Computed values

Na₂PtO₃ (C2/m); MACE-MPA-0 (machine-learned potential); unit-cell volume: 283.7 Å³; number of atoms in the cell: 24; volume per atom: 11.82 Å³
HfZr4Se10 (C2/m); HSE06+D3; unit-cell volume: 776.0 Å³; number of formula units Z: 2
Mg₂GeSiN₄ (I4̄); DFT-PBEsol; unit-cell volume: 178.8 Å³; number of formula units Z: 2
In2TeSe (P4mm); hybrid DFT (HSE06); unit-cell volume: 115.4 Å³; number of atoms in the cell: 4; volume per atom: 28.84 Å³
fayalite (Fe₂SiO₄); r2SCAN+U; unit-cell volume (Z = 4): 309.7 Å³
TaZnGaSi (I4̄m2); DFT-PBEsol; unit-cell volume: 117.5 Å³; number of formula units Z: 2
KNp₂O₆ (P4/mmm); DFT (r2SCAN); unit-cell volume: 147.5 Å³; number of atoms in the cell: 9; volume per atom: 16.39 Å³
HoTl₃ (Pm3̄m); DFT (r2SCAN); unit-cell volume: 104.4 Å³; number of atoms in the cell: 4
CsAlS₂ (Ama2); DFT-PBEsol; unit-cell volume (16 atoms): 534.7 Å³
Ni4Ge3Si (P21/m); DFT (r2SCAN); unit-cell volume: 207.0 Å³; number of formula units Z: 2; volume per atom: 12.94 Å³
SrGd2Al2O7 (I4/mmm); r2SCANh; unit-cell volume (24 atoms): 269.5 Å³
In₂Hf₄N₃ (P3̄m1); DFT (r2SCAN); unit-cell volume: 137.9 Å³; number of formula units Z: 1; volume per atom: 15.32 Å³
Zn₂Ge₃O₈ (P6₃mc); r2SCAN+U; unit-cell volume (Z = 2): 267.5 Å³
KMgBN2 (I-4m2); BLYP; unit-cell volume (Z = 2): 195.8 Å³
MnZnAl₂ (I4/mmm); DFT (r2SCAN); unit-cell volume: 113.0 Å³; number of formula units Z: 2
SrZrSi2 (Amm2); DFT-PBEsol; unit-cell volume: 175.1 Å³; number of atoms in the cell: 8